{"formula": "Mn3SnBr8", "sg": "R-3m", "xc": "r2SCAN+U+rVV10", "zz component of the Mn electric-field-gradient tensor in its principal axis system [×10²¹ V/m²]": -1.10, "electric field gradient asymmetry η at the manganese nucleus": 0.95, "abs(CQ) for Mn [MHz]": 8.76, "maximum manganese nuclear quadrupole resonance (NQR) frequency [MHz]": 2.34, "zz component of the Sn electric-field-gradient tensor in its principal axis system [×10²¹ V/m²]": 2.30, "electric field gradient asymmetry η at the tin nucleus": 0.00}
{"formula": "CsLa(SO₄)₂(101̄)", "sg": "P2₁/c", "case": "terminated by Cs (out of CsLaO) over O, O, O, S, LaO (out of CsLaO) and 2 O, from the bulk band edges", "xc": "DFT-HSE06", "surface ionization potential (IP) [eV]": 7.3}
{"formula": "Be2Ge2P3Sb", "sg": "C2", "xc": "optB86b-vdW", "enthalpy of formation [eV per atom]": -0.2}
{"formula": "Ag₄Zn₂Al₃", "sg": "C2/m", "xc": "DFT-r2SCAN", "ε2 at 3 eV excluding the intraband (Drude) term": 13, "ε2 at 5 eV excluding the intraband (Drude) term": 2.7}
{"formula": "Bi₁₅Po₂O₁₆Cl₁₅", "sg": "P4mm", "xc": "HSE06+D3", "calculated electronic band gap Eg with SOC included [eV]": 1.23, "density ρ [g/cm³]": 8.15, "formation energy ΔEcp relative to the most competing phases [meV/atom]": 37}
{"formula": "SnCSi₃", "sg": "Cm", "xc": "DFT-PBEsol", "remark": "doubtful: the cell and its end members may not have kept one structure", "mixing enthalpy with respect to Cm Sn₂Si₃ and Cm C₂Si₃ [meV/atom]": 11.65}
{"formula": "F-43m InP(100) on Pnnm FeAs2(101)", "xc": "r2SCAN+rVV10", "work of separation [J/m2]": 1.97, "minimum interfacial distance [Å]": 2.24, "interfacial dipole energy [eV]": 0.747}
{"formula": "Ag₃O", "sg": "P3̄1m", "xc": "HSE06 + spin-orbit coupling", "thermopower of the undoped material at 300 K assuming DOS-proportional scattering [μV/K]": -127, "thermopower of the undoped material at 600 K assuming DOS-proportional scattering [μV/K]": -118, "thermopower of the undoped material at 900 K assuming DOS-proportional scattering [μV/K]": -111}
{"formula": "MgGa₂SnN₄", "sg": "I4̄2m", "xc": "PET-OMAD-S (machine-learned potential)", "enthalpy of formation [eV per atom]": -0.5}
{"formula": "Sr₄CdTl₃", "sg": "I4/mmm", "xc": "DFT-r2SCAN", "lightness in the CIE L*a*b* color space": 81, "a* coordinate in CIELAB color space": 7, "b* coordinate in CIELAB colour space": -3, "CIELAB chroma": 8}
{"formula": "AcSbS", "sg": "P4/nmm", "xc": "r2SCAN+rVV10", "reflectance at a wavelength of 450 nm [%]": 30, "reflectance at a wavelength of 550 nm [%]": 37, "reflectance at a wavelength of 633 nm [%]": 51, "reflectance at a wavelength of 650 nm [%]": 55}
{"formula": "GaNb₄Te₄Se₄", "sg": "F4̄3m", "xc": "r2SCAN+rVV10", "μ0M [T]": 0.035}